Formula  Space group  Theory  Remark  Result
chalcopyrite CdGeP2  -  DFT (PBEsol)  -  unit cell volume (Z = 4) 354.2 Å³
LaSn2S4  Cmcm  r²SCAN+rVV10  -  unit cell volume (28 atoms) 679.3 Å³
La2O2Te  I4/mmm  PBE+D3  -  unit cell volume 218.5 Å³; number of atoms in the cell 10; volume per atom 21.85 Å³
CuSCN  Pbca  DFT (PBEsol)  -  cell volume V 505.0 Å³; number of formula units Z 8
Al6AsP5  Cm  r²SCAN+rVV10  -  volume of the conventional unit cell 499.4 Å³; number of atoms in the cell 24
TiVNb2O8  Immm  HSE06 hybrid DFT  -  volume of the unit cell (Z = 2) 263.8 Å³
MgZrRh  P4/nmm  DFT-LDA  -  unit cell volume 104.1 Å³; number of atoms in the cell 6
TaNi2Mo8  C2/m  DFT (PBEsol)  -  unit cell volume 323.6 Å³; number of formula units Z 2
WMn2AlB4  Pmmm  HSE12s  doubtful  unit cell volume (Z = 1) 82.33 Å³
NaZr3P4  R-3m  r2SCAN meta-GGA  -  cell volume (hexagonal axes, 24 atoms) 481.0 Å³; volume per atom 20.04 Å³
PdAuBi3  Pm  r²SCAN+rVV10  -  volume of the unit cell 508.8 Å³; number of formula units Z 4
RuCuAl4  C2/m  r2SCAN meta-GGA  -  volume of the unit cell 166.0 Å³; number of formula units Z 2
LiMnTe2  P-31m  r2SCAN meta-GGA  -  conventional cell volume 280.4 Å³; number of atoms in the cell 12
Pb7SSe5Te  R3m  PET-OMat-S (machine-learned potential)  -  volume of the conventional unit cell (hexagonal axes) 1274 Å³; number of atoms in the cell 42; volume per atom 30.32 Å³
SnSb2Te4  R-3m  r²SCAN+rVV10  -  conventional cell volume (hexagonal axes) 687.4 Å³; number of formula units Z 3; volume per atom 32.73 Å³
Hg4MgZnSe4Te2  C222  GAM  -  volume of the unit cell (Z = 2) 780.1 Å³
CaMgH4  I41md  DFT (PBEsol)  -  volume of the conventional unit cell 300.5 Å³; number of atoms in the cell 24; volume per atom 12.52 Å³
HfRhPdZn  I-4m2  DFT (PBEsol)  -  unit cell volume (8 atoms) 122.1 Å³
BaYPt4  F-43m  WC  -  unit cell volume 467.3 Å³; number of atoms in the cell 24
Fe4SiSb  P4/mmm  r2SCAN meta-GGA  -  unit cell volume (12 atoms) 233.3 Å³; volume per atom 19.44 Å³
NaCuS2  C2/m  r2SCAN meta-GGA  -  conventional cell volume (Z = 2) 166.5 Å³; volume per atom 20.81 Å³
GeSi3  Fmm2  DFT (PBE)  -  volume of the unit cell (16 atoms) 359.9 Å³
IrCo4Al5  Cmmm  PET-OMat-S (machine-learned potential)  -  unit cell volume 241.9 Å³; number of formula units Z 2
RhPd  P3m1  r2SCAN meta-GGA  -  volume of the unit cell 57.34 Å³; number of formula units Z 2
V4ZnAlC2  P-6m2  HSE06 hybrid DFT  -  cell volume 93.54 Å³; number of atoms in the cell 8
BaPt4Zn  F-43m  HSE12s+SOC  -  volume of the unit cell (24 atoms) 454.8 Å³; volume per atom 18.95 Å³
C16N8H48BrCl3  P1  r2SCAN meta-GGA  -  unit cell volume 664.2 Å³; number of formula units Z 1
ZnIrF6  P-31c  HISS  -  unit-cell volume 203.6 Å³; number of formula units Z 2
AgGa3P2Se2  P-4m2  r2SCAN meta-GGA  -  volume of the conventional unit cell 179.9 Å³; number of atoms in the cell 8
MoIr3  Pm-3m  r2SCAN meta-GGA  -  volume of the unit cell (4 atoms) 57.66 Å³
hexagonal close-packed Mg  -  SevenNet-l3i5 (machine-learned potential)  -  unit-cell volume (2 atoms) 45.83 Å³
Cs4Rb4Te3Se  I4mm  r2SCAN meta-GGA  -  cell volume V 1286 Å³; number of formula units Z 2